DFT results

CoAuS$_{2}$ (R$\bar{3}$m) | LDA | volume of the conventional unit cell (hexagonal axes, 12 atoms) 190.8 Å³